DFT results

Task: estimate the DFT (r2SCAN) result for Rh4Sr2GeSb3 (space group P-4m2).
Answer: energy above hull 34 meV/atom, cohesive energy 4.45 eV/atom, states at Fermi level 0.61 per eV per atom, unenhanced Sommerfeld coefficient 14.4 mJ/(mol K²), density 8.01 g/cm³ and formation energy with spin-orbit coupling -0.763 eV/atom

Task: estimate the DFT (r2SCAN) result for Ir2Co8Fe (space group C2/m).
Answer: energy above hull 64 meV/atom, cohesive energy 5.14 eV/atom, states at Fermi level 0.75 per eV per atom, unenhanced Sommerfeld coefficient 19.6 mJ/(mol K²), density 11.72 g/cm³ and formation energy with spin-orbit coupling 0.018 eV/atom

Q: What does r²SCAN+rVV10 give for MgCdSe2 (space group P-4m2)?
A: The isochoric heat capacity (50 K) is 36.0 J/(mol K), the isochoric heat capacity (100 K) is 65.2 J/(mol K), the isochoric heat capacity (200 K) is 87.6 J/(mol K), the isochoric heat capacity (298 K) is 94.0 J/(mol K), the isochoric heat capacity (600 K) is 98.4 J/(mol K) and the isochoric heat capacity (1000 K) is 99.2 J/(mol K).

Task: estimate the DFT (r2SCAN) result for Au3O8C2 (space group P2_1/c).
Answer: vibrational entropy (50 K) 32 J/(mol K), vibrational entropy (100 K) 87 J/(mol K), vibrational entropy (200 K) 185 J/(mol K), vibrational entropy (298 K) 261 J/(mol K), vibrational entropy (600 K) 436 J/(mol K) and vibrational entropy (1000 K) 584 J/(mol K)

Q: What does r²SCAN, harmonic, at constant volume give for CsPaO3 (space group Pm-3m)?
A: The harmonic heat capacity at 298 K by r2SCAN is 110.0 J/(mol K).

Task: estimate the DFT (r2SCAN) result for GaPt4Sc2Si (space group Amm2).
Answer: energy above hull 6 meV/atom, cohesive energy 5.95 eV/atom, states at Fermi level 0.26 per eV per atom, unenhanced Sommerfeld coefficient 4.96 mJ/(mol K²), density 12.43 g/cm³ and formation energy with spin-orbit coupling -1.134 eV/atom

Q: What does PET-OMAD-S (machine-learned potential) give for TaAu3Te4 (space group P-43m)?
A: The lowest optical phonon at the zone centre (negative if imaginary) is 32.30 cm⁻¹, the mean linear thermal expansion coefficient at 300 K is 4.641 10⁻⁶/K, the mean Grüneisen parameter at 300 K is 0.245, the heat capacity at constant pressure at 300 K is 194.48 J/(mol K) and the entropy at 298.15 K is 381.68 J/(mol K).

Q: What does PBEsol+DMFT give for CrTi5N6 (space group C2/m) (remark: not the ground state)?
A: The electronic heat capacity coefficient γ is 32.60 mJ/(mol K²).